First-principles data

PBEsol gives trigonal MgZn7S4Se4 (space group P3m1, No. 156) a unit cell volume of 338.2 Å³, a number of formula units Z of 1 and a volume per atom of 21.14 Å³.
r2SCAN predicts that orthorhombic lanthanum nickel silicide La2NiSi (space group Amm2, No. 38) has a cell volume V of 193.5 Å³, a number of atoms in the cell of 8 and a volume per atom of 24.19 Å³.
PBE predicts that tetragonal Mn3CuN (manganese copper nitride) (space group P-4m2, No. 115) has a cell volume (Z = 1) of 56.91 Å³.
PET-OMat-S (machine-learned potential) gives CaCN2 (space group R-3m) a volume of the conventional unit cell (hexagonal axes) of 178.9 Å³ and a number of atoms in the cell of 12.
PBEsol predicts that orthorhombic hafnium zirconium titanium oxide HfZr2TiO8 (space group C222, No. 21) has a unit cell volume of 321.1 Å³ and a number of formula units Z of 2.
r2SCAN+rVV10 gives RbK(OH)Br (space group P21/m) a cell volume V of 238.7 Å³ and a number of formula units Z of 2.
r2SCAN+rVV10 gives orthorhombic La5As4Se (space group Immm, No. 71) a conventional cell volume (Z = 2) of 583.0 Å³.
r2SCAN predicts that monoclinic YP5 (yttrium pentaphosphide) (space group P2_1/m, No. 11) has a volume of the unit cell of 245.5 Å³ and a number of atoms in the cell of 12.
r2SCAN+U predicts that monoclinic magnesium ruthenium oxide Mg2Ru3O8 (space group C2/m, No. 12) has a cell volume V (26 atoms) of 298.2 Å³.
PET-OMat-S (machine-learned potential) gives trigonal intermetallic BaNaMg2In2 (space group P-3m1, No. 164) a volume of the conventional unit cell (6 atoms) of 186.2 Å³.
PBEsol predicts that tetragonal Sn5S2SeTe2 (space group I4mm, No. 107) has a volume of the unit cell of 556.8 Å³, a number of formula units Z of 2 and a volume per atom of 27.84 Å³.
PBE predicts that orthorhombic zirconium tantalum silicide ZrTa2Si6 (space group C222, No. 21) has a cell volume (Z = 2) of 275.1 Å³ and a volume per atom of 15.28 Å³.